MgMnCo2 in R-3m was studied in DFT (r2SCAN) (remark: doubtful), where its M_tot per f.u. equals 0.00 μ_B.
Within r²SCAN+rVV10, Sc2CoNi in Fm-3m is found to have a M_tot per f.u. of 1.06 μ_B.
Within DFT (LDA), MgHf15C8N8 in P1 is found to have a M_tot per f.u. of 0.00 μ_B.
Ni2SnPbO6 in R3 was studied in optPBE-vdW (remark: other calculations of this phase find no net moment), where its M_tot per f.u. equals 3.97 μ_B.
Within DFT (r2SCAN), LiMg8ScO10 in Cmmm is found to have a M_tot per f.u. of 0.00 μ_B.
Fe2HfBr10 in P-1 was studied in r²SCAN+rVV10, where its M_tot per f.u. equals 0.00 μ_B.
Within hybrid DFT (HSE06), La2VO5 in Pnma (remark: the magnetic order is undecided) is found to have a M_tot per f.u. of 0.00 μ_B.
Rb2AsF6 in Fm-3m was studied in DFT (r2SCAN), where its M_tot per f.u. equals 0.00 μ_B.
Within DFT (r2SCAN), Lu5Ir3 in P63/mcm is found to have a M_tot per f.u. of 0.00 μ_B.
YMn4Fe8 in Fmm2 was studied in DFT (r2SCAN), where its M_tot per f.u. equals 19.27 μ_B.
Sr2BiAlO5 in Pc was studied in DFT (r2SCAN), where its M_tot per f.u. equals 0.00 μ_B.
Within DFT (r2SCAN), MgHf3N4 in Cmmm is found to have a M_tot per f.u. of 0.00 μ_B.